Computed values

1. barium niobium vanadium oxide Ba4Nb3VO12 in Im-3m: r2SCAN+U Fermi-level DOS projected onto Ba 5d orbitals (per eV per Ba atom) 0.027, Fermi-level DOS projected onto Nb 4d orbitals (per eV per Nb atom) 0.77, Fermi-level DOS projected onto V 3d orbitals (per eV per V atom) 0.079, Fermi-level DOS projected onto O 2p orbitals (per eV per O atom) 0.042
2. MgNi2O3(O2) in Cmcm: r2SCAN+U Fermi-level DOS projected onto Ni 3d orbitals (per eV per Ni atom) 0.17, Fermi-level DOS projected onto O 2p orbitals (per eV per O atom) 0.14
3. tantalum niobium indium carbide TaNbInC in P-6m2, (10-11)-oriented surface, In-terminated, with Ta beneath: r2SCAN meta-GGA electron work function 4.0 eV
4. K(O2)4 in P1: r2SCAN + spin-orbit coupling spin-only saturation magnetization μ₀M_s 0.25 T